Formula	Symmetry	Method	Result
triclinic Al2 Li3 Mn1 O6	P-1	r2SCAN+U	Al–O nearest-neighbor distance 1.77 Å; Mn–O nearest-neighbor distance 1.87 Å; Li–O nearest-neighbor distance 1.97 Å
Li2YZrF8	I-4	r²SCAN	Li–F nearest-neighbor distance 1.88 Å; Zr–F nearest-neighbor distance 2.21 Å; Y–F nearest-neighbor distance 2.26 Å
cubic F6 Li1 Rb2 Sb1	Fm-3m	r²SCAN	Li–F nearest-neighbor distance 2.09 Å; Sb–F nearest-neighbor distance 2.20 Å; Rb–F nearest-neighbor distance 3.03 Å
monoclinic H6 Mn1 O6 Ra2	P21/c	r2SCAN+U	O–H nearest-neighbor distance 0.97 Å; Mn–O nearest-neighbor distance 2.14 Å; Ra–O nearest-neighbor distance 2.78 Å
Ba2SrSnS4	Imma	r2SCAN+rVV10	Sn–S nearest-neighbor distance 3.01 Å; Sr–S nearest-neighbor distance 3.02 Å; Ba–S nearest-neighbor distance 3.14 Å
orthorhombic Cu8 Ga1 Zn2	Immm	r²SCAN	nearest-neighbour spacing d(Cu–Cu) 2.48 Å; Cu–Zn nearest-neighbor distance 2.48 Å; Cu–Ga nearest-neighbor distance 2.52 Å
tetragonal Au1 Ga4 Pt3 Y2	P-4m2	r²SCAN	Pt–Ga nearest-neighbor distance 2.42 Å; Au–Ga nearest-neighbor distance 2.55 Å; Y–Pt nearest-neighbor distance 3.20 Å
triclinic Ga1 In1 S3 Se1 Zn1	P1	r²SCAN	Ga–S nearest-neighbor distance 2.28 Å; Zn–S nearest-neighbor distance 2.34 Å; Ga–Se nearest-neighbor distance 2.41 Å; In–S nearest-neighbor distance 2.48 Å
monoclinic Ba2 Ga4 Sr3	P21/c	r²SCAN	nearest-neighbour spacing d(Ga–Ga) 2.43 Å; Sr–Ga nearest-neighbor distance 3.31 Å; Ba–Ga nearest-neighbor distance 3.47 Å
triclinic CuMoC2O4NH5	P-1	r²SCAN	N–H nearest-neighbor distance 1.03 Å; H–C nearest-neighbor distance 1.09 Å; Mo–O nearest-neighbor distance 1.73 Å; Cu–O nearest-neighbor distance 1.93 Å
La2MgZn4Ga3	P-4m2	r²SCAN	Zn–Ga nearest-neighbor distance 2.47 Å; Mg–Zn nearest-neighbor distance 2.64 Å; La–Ga nearest-neighbor distance 3.27 Å
tetragonal O4 Po1 Pt2	I41/a	r²SCAN	Pt–O nearest-neighbor distance 2.04 Å; Po–O nearest-neighbor distance 2.37 Å
rhombohedral Na1 Nd1 S1 Se1	R3m	r2SCAN+rVV10	Nd–S nearest-neighbor distance 2.85 Å; Nd–Se nearest-neighbor distance 2.95 Å; Na–S nearest-neighbor distance 2.97 Å
cubic Ca3 Rh4 Si4	I-43m	r²SCAN	Rh–Si nearest-neighbor distance 2.29 Å; Ca–Si nearest-neighbor distance 3.03 Å
tetragonal B2 Fe5 Hf2 Mo1	P4/mbm	r²SCAN	Fe–B nearest-neighbor distance 2.10 Å; Mo–Fe nearest-neighbor distance 2.51 Å; Hf–B nearest-neighbor distance 2.57 Å
monoclinic Nb2 Ni1 S4 Se2	C2/m	r2SCAN+rVV10	Ni–S nearest-neighbor distance 2.18 Å; Ni–Se nearest-neighbor distance 2.32 Å; Nb–S nearest-neighbor distance 2.49 Å
rhombohedral Ni3 Pt1 Sc4	R-3m	r²SCAN	Sc–Ni nearest-neighbor distance 2.70 Å; Sc–Pt nearest-neighbor distance 2.78 Å
Ba2CuZnSb2F14	C2/c	r²SCAN	Cu–F nearest-neighbor distance 1.87 Å; Zn–F nearest-neighbor distance 1.90 Å; Sb–F nearest-neighbor distance 2.02 Å; Ba–F nearest-neighbor distance 2.55 Å
monoclinic Ho1 Rb3 Se6 Y2	C2/m	r2SCAN+rVV10	Ho–Se nearest-neighbor distance 2.87 Å; Y–Se nearest-neighbor distance 2.88 Å; Rb–Se nearest-neighbor distance 3.40 Å
monoclinic Mn2 O7 V2	P21/c	r2SCAN+U	V–O nearest-neighbor distance 1.70 Å; Mn–O nearest-neighbor distance 2.10 Å
tetragonal Au1 Rh1 Zn2	P4/mmm	r²SCAN	Au–Zn nearest-neighbor distance 2.67 Å; Rh–Zn nearest-neighbor distance 2.67 Å
orthorhombic Ir1 Ti6 Zn1	Amm2	r²SCAN	Ti–Zn nearest-neighbor distance 2.67 Å; Ti–Ir nearest-neighbor distance 2.68 Å; nearest-neighbour spacing d(Ti–Ti) 2.68 Å
orthorhombic Mg4 Pd2 Y5	Pbam	r²SCAN	Y–Pd nearest-neighbor distance 2.85 Å; Mg–Pd nearest-neighbor distance 2.93 Å; Y–Mg nearest-neighbor distance 3.26 Å
Ag2Cu3Cl8	C2/m	r2SCAN+U	Cu–Cl nearest-neighbor distance 2.30 Å; Ag–Cl nearest-neighbor distance 2.60 Å